First-principles data

| formula | space group | system | theory | remark | result |
|---|---|---|---|---|---|
| Hf2Pd2AlBi | I-42d | - | HSE06 + SOC | - | a-axis electrical conductivity per relaxation time σ/τ of the undoped material at 300 K 7.1e-05 ×10¹⁸ per Ω m s; a-axis electrical conductivity per relaxation time σ/τ of the undoped material at 600 K 0.045 ×10¹⁸ per Ω m s; a-axis electrical conductivity per relaxation time σ/τ of the undoped material at 900 K 0.51 ×10¹⁸ per Ω m s; σ_cc/τ at zero doping and T = 300 K 3.6e-05 ×10¹⁸ per Ω m s; σ_cc/τ at zero doping and T = 600 K 0.029 ×10¹⁸ per Ω m s; σ_cc/τ at zero doping and T = 900 K 0.37 ×10¹⁸ per Ω m s |
| monoclinic AlWO₄ (201̄)/orthorhombic RuSb₂ (010) | - | - | r2SCAN+rVV10 with HSE06 band edges | - | valence band offset E_v(AlWO₄) − E_v(RuSb₂) -1.56 eV; conduction band offset E_c(AlWO₄) − E_c(RuSb₂) 0.25 eV |
| ordered K₀.₅Na₀.₅MgHF₂ | Cmmm, #65 | - | the Bethe-Salpeter equation (on r2SCAN's bands) | - | E_b^BSE (lowest singlet exciton) 1.310 eV; first bright exciton energy above S_1 74 meV; energy difference ΔE between the first non-dark singlet state and the lowest singlet state 74 meV; total oscillator strength f_tot of the first bright exciton 4.37 per nm³; first bright exciton's oscillator strength in its most strongly absorbed polarisation 13.1 per nm³; ΔE_ST 715.3 meV |
| Ba₂HgO₂Br₂ | C2/m, #12 | (010) slab, 10.6 Å film | DFT-HSE06 | - | surface ionization potential 5.89 eV |
| Pb₁₅NiS₃₂ | I4, #79 | - | DFT-HSE06 | - | calculated VBM–CBM gap 0.92 eV |
| ordered Ga₀.₅Al₀.₅Sb | I4̄2d, #122 | - | HSE06+D3 | - | calculated smallest valence-to-conduction band separation at the same k-point 1.63 eV; density 5.07 g/cm3 |
| SrTcN3 | C2/c | - | DFT-r2SCAN | - | volume per atom 16.6 A^3/atom |
| TaGe₂ in contact with c-BN (001) | - | - | DFT-r2SCAN | - | specific interface energy γ_i 4.07 J/m² |
| Ag₃Cu₂Al₂ | R3m, #160 | (112̄0) slab, 5.6 Å film | DFT-PBEsol | - | WF 4.13 eV |
| Mg₂HgTe₃ | Cc, #9 | CB electrons | r2SCAN + SOC | - | absolute Seebeck coefficient S(T = 600 K) at doping level N = 1e+18 cm⁻³ -368 μV K⁻¹; absolute Seebeck coefficient S(T = 600 K) at doping level N = 1e+19 cm⁻³ -186 μV K⁻¹; absolute Seebeck coefficient S(T = 600 K) at doping level N = 1e+20 cm⁻³ -95 μV K⁻¹ |
| TaFeIr₂ | I4̄m2, #119 | - | optB88-vdW | not the ground state | D(E) averaged from about 0.2 eV below to about 0.2 eV above E_F 1.067 states/eV per atom; mean magnitude of the group velocity on the Fermi surface 2.544 10⁵ m/s; spin polarization near the Fermi level 3.82 %; maximum local spin moment 2.290 μB |
| La₆AsP₂Se₃ | C2/m, #12 | - | r2SCAN+rVV10 | - | elastic shear modulus 42.8 GPa; modulus of elasticity 108 GPa; lateral contraction ratio ν 0.26; density 5.93 g/cm3; B 75.6 GPa; universal anisotropic index 1.4 |